Calculated properties

We ran DFT-r2SCAN on monoclinic BaMg$_{2}$Ga$_{2}$N$_{4}$ in Cm and found that its E_above_hull is 0.0 meV atom⁻¹, its cohesive energy E$_{c}$ is 4.16 eV per atom and its crystallographic density D$_{x}$ is 5.27 g/cc.
When tetragonal Mg$_{3}$BN$_{3}$ in P4/mmm is calculated with optB88-vdW, the ΔH$_{f}$ is -1.19 eV per atom.
When tetragonal NiAlGe in P4/nmm is calculated with DFT-r2SCAN, the Ni-3d N(E$_{F}$) per eV per Ni atom is 0.39, the Al-3p N(E$_{F}$) per eV per Al atom is 0.16, the Ge-4s N(E$_{F}$) per eV per Ge atom is 0.036 and the Ge-4p N(E$_{F}$) per eV per Ge atom is 0.32.
When tolbachite (CuCl$_{2}$) is calculated with DFT-HSE06, the ΔH$_{f}$ is -0.74 eV per atom. As measured, it has a formation enthalpy of -52.3 kcal/mol (298 K).
When tetragonal BaCoZnAs$_{2}$ in I$\bar{4}$m2 is calculated with DFT-r2SCAN, the total magnetic moment per atom is 0.00 μB/atom.
We ran DFT-HSE06 on tetragonal YBi$_{2}$O$_{4}$F in P4/mmm and found that its computed direct band gap is 2.54 eV, its computed E$_{gap}$ with SO coupling is 2.17 eV and its computed smallest direct gap including spin–orbit coupling (SOC) is 2.38 eV.
We ran DFT-PBEsol on tetragonal Mo$_{2}$CuRh in I4/mmm (remark: without LO-TO splitting) and found that its ω$_{max}$(Γ) is 229 1/cm.
When a hydrogen interstitial defect (H$_{i}$) in monoclinic Sr$_{6}$Y$_{2}$Ga$_{4}$O$_{15}$ in C2 (at the allowed chemical potentials that minimize its formation energy) is calculated with r²SCAN with HSE06 band edges, the defect formation energy at mid-gap is 0.18 eV.
We ran DFT-r2SCAN on tetragonal Cu$_{2}$ZnO$_{4}$ in I4$_{1}$/amd (at T = 300 K) and found that its median mean free path of heat carriers is 50 nm, its median heat-carrier speed is 3.5 km s⁻¹ and its median phonon lifetime (heat-carrying modes) is 15 ps.
When tetragonal SrAg$_{8}$Zn$_{4}$ in I4/mmm is calculated with DFT-r2SCAN, the average imaginary part of the interband relative permittivity (800–2500 nm) is 42.
When trigonal Ba$_{7}$Nb$_{4}$MoO$_{20}$ in P3m1 is calculated with DFT-r2SCAN, the O 2p electron count per atom (filled states) is 5.0 and the centroid of the occupied O 2p PDOS (E$_{VBM}$ = 0) is -2.16 eV.
We ran DFT-r2SCAN on rhombohedral Cd$_{2}$Zn$_{3}$S$_{3}$Te$_{2}$ in R3m (remark: doubtful: two programs disagree under PBEsol) and found that its c-axis lattice thermal conductivity at 300 K is 2.180 W m⁻¹ K⁻¹.
We ran r²SCAN+rVV10 shifted to the HSE06 gap on orthorhombic Ba$_{2}$MgHfSe$_{5}$ in Cmc2$_{1}$ and found that its computed absorption onset energy minus bandgap is 0.41 eV, its direct absorption onset at α = 10 μm⁻¹ is 3.20 eV, its α at 589 nm (direct transitions only) is 1.8 per μm and its maximum theoretical PV efficiency for a 0.5-micrometer-thick absorber (direct absorption only) is 16.9 %.
We ran DFT-r2SCAN on tetragonal CuMg$_{2}$InS$_{4}$ in I$\bar{4}$2m (at T = 600 K) and found that its 50% quantile of the κ$_{L}$-weighted phonon frequency distribution is 41 1/cm and its 90% quantile of the κ$_{L}$-weighted phonon frequency distribution is 120 1/cm.
We ran DFT-HSE06 on tetragonal K$_{2}$LiScI$_{2}$Br$_{4}$ in I4/m (+0.75% (110) biaxial strain) and found that its computed E$_{gap}$ is 4.13 eV.
We ran DFT-HSE06 on antimony-site tin (Sn$_{Sb}$) in half-Heusler YPdSb in F$\bar{4}$3m and found that its E(0/1-) - E$_{VBM}$ is 0.01 eV and its E$_{CBM}$ - E(0/1-) is 0.42 eV.